Q: What does HSEsol give for potassium copper phosphide (K₃Cu₃P₂) (R3̄m)?
A: The total magnetic moment is 0.00 μB/formula unit.

Q: What does DFT (r2SCAN) give for Tl3Ge2F11 (P-1)?
A: The total magnetic moment is 0.00 μB per formula unit.

Task: estimate the DFT (r2SCAN) result for wurtzite LaN.
Answer: total magnetic moment 0.00 μB per formula unit

Q: What does r2SCAN+rVV10 give for NaAgPdSe2 (C2/m)?
A: The total magnetization per formula unit is 0.00 Bohr magnetons.

Task: estimate the PBE+U result for Gd₃Cu₈Pb₄ intermetallic (P6₃mc) (remark: another spin order may be lower).
Answer: total spin moment 21.92 μB per formula unit

Task: estimate the DFT (r2SCAN) result for Bi₂YLi₃Se₂S₄ (P3̄m1).
Answer: magnetic moment 0.00 μB/formula unit

Task: estimate the DFT (LDA) result for PuGa₃ intermetallic (Pm3̄m).
Answer: total magnetization per formula unit 0.00 Bohr magnetons

Task: estimate the DFT (r2SCAN) result for Re₄SeTe₇ (P3m1) (remark: another spin order may be lower).
Answer: total spin moment 3.36 μB per formula unit

Q: What does Hartree-Fock give for cesium potassium molybdenum fluoride (Cs₂KMoF₆) (Fm3̄m)?
A: The total spin moment per formula unit is 3.0 μB.

Task: estimate the DFT (r2SCAN) result for zinc beryllium ruthenium sulfide (Zn₇Be₈RuS₁₆) (P1) (remark: the magnetic order is undecided).
Answer: net moment 2.00 μB/formula unit

Q: What does DFT (r2SCAN) give for RbBa₂O₅P (I4/mcm)?
A: The magnetic moment is 0.00 μB/formula unit.

Task: estimate the r2SCAN+U result for lanthanum magnesium oxide (La₂Mg₁₂O₁₅) (P4̄m2).
Answer: total spin moment 0.00 μB per formula unit

Task: estimate the r2SCAN+rVV10 result for thallium magnesium bromide (Tl₂MgBr₄) (I4/mmm).
Answer: total magnetic moment 0.00 μB/formula unit

Task: estimate the DFT (r2SCAN) result for IrAsS (Pmn2₁).
Answer: magnetic moment 0.00 μB/formula unit

Task: estimate the DFT (r2SCAN) result for TiIr (P4/mmm).
Answer: magnetic moment per formula unit 0.00 μB

Task: estimate the DFT (r2SCAN) result for half-Heusler BiMgLi.
Answer: total magnetization per formula unit 0.00 Bohr magnetons

Q: What does DFT (r2SCAN) give for ScCuAl₂ intermetallic (P4/mmm)?
A: The magnetic moment is 0.00 μB per formula unit.

Q: What does HSE06+D3 give for rubidium vanadium chloride (RbVCl₃) (P6₃/mmc)?
A: The total magnetic moment per formula unit is 0.00 μB.

Q: What does DFT (r2SCAN) give for strontium bismuth oxide (SrBiO₃) (R3̄)?
A: The magnetic moment is 0.00 μB per formula unit.

Task: estimate the DFT (PBEsol) result for rubidium yttrium telluride (RbY₃Te₄) (P6₃/mmc).
Answer: net moment 0.00 μB/formula unit

Q: What does r2SCANh give for MoTi₈La₇Sb₈O₄₈ (P312) (remark: the magnetic order is undecided)?
A: The total magnetic moment is 3.00 μB per formula unit.

Task: estimate the DFT (r2SCAN) result for Ta₂Mn₃Fe intermetallic (Amm2).
Answer: total spin moment per formula unit 2.09 μB

Q: What does DFT (r2SCAN) give for delafossite CuSmO₂ (remark: other calculations of this phase find no net moment)?
A: The total magnetic moment is 5.00 μB per formula unit.

Q: What does MS-B86bl give for molybdenum vanadium platinum selenide (MoVPt₂Se₈) (P2) (remark: another spin order may be lower)?
A: The total magnetic moment per formula unit is 0.99 μB.

Q: What does rev-vdW-DF2 give for BeB₂CN₄ (P1)?
A: The magnetic moment per formula unit is 0.00 μB.

Q: What does DFT (r2SCAN) give for Be2B2O5 (C2/c)?
A: The net moment per formula unit is 0.00 μB.

Q: What does DFT (PBE) give for Ni₂AuAg intermetallic (Pmm2) (remark: another spin order may be lower)?
A: The total magnetization per formula unit is 0.81 Bohr magnetons.

Q: What does DFT (r2SCAN) give for Hf₃W₂Tc₄Zn intermetallic (P4/mmm)?
A: The net magnetic moment is 0.00 μB/formula unit.

Task: estimate the DFT (r2SCAN) result for barium palladium sulfide (BaPdS₂) (Cmcm).
Answer: net moment 0.00 μB/formula unit

Task: estimate the r2SCAN+rVV10 result for copper iron sulfide (CuFe₂S₆) (P2₁2₁2).
Answer: total magnetic moment 0.00 μB/formula unit

Q: What does DFT (r2SCAN) give for Ba2SrY2Cu2PtO10 (C2/m)?
A: The net moment per formula unit is 0.00 μB.

Q: What does DFT (r2SCAN) give for Y₈Ti intermetallic (I4/mmm)?
A: The total spin moment is 0.00 μB per formula unit.